DFT results

Formula	Symmetry	System	Functional	Result
BaY2Ge3O10	P21/m	-	r2SCAN meta-GGA	√⟨u_a²⟩ of Ge at 298 K 0.071 Å; rms displacement u_rms of Ge along [010] at T = 298 K 0.080 Å; √⟨u_c²⟩ of Ge at 298 K 0.071 Å; √⟨u_a²⟩ of O at 298 K 0.097 Å; rms displacement u_rms of O along [010] at T = 298 K 0.105 Å; √⟨u_c²⟩ of O at 298 K 0.102 Å
CrTiF6	I4/mmm	-	r²SCAN+U	computed direct band gap 0.49 eV
Ba2Si5N8	Pmn21	at 600 K	r2SCAN meta-GGA	lattice thermal conductivity 5.1 W/(m K); isotopically pure κph 5.2 W/(m K); lattice thermal conductivity κL for 100 nm grains 3.7 W/(m K); thermal diffusivity of the lattice 1.8 mm²/s; heat capacity at constant volume (Cv) 2.82 MJ/(m³ K); heat-capacity-weighted phonon–phonon linewidth in per cent of frequency 1.5
BaErCuSe3	#63	-	r²SCAN+rVV10 and r²SCAN	electron Fröhlich parameter αe 1.49; polaron binding energy for electrons 33 meV; polaronic electron mass 0.73 m_0; αh 1.55; binding energy of the hole polaron 34 meV; polaron-renormalised hole mass 0.75 m_0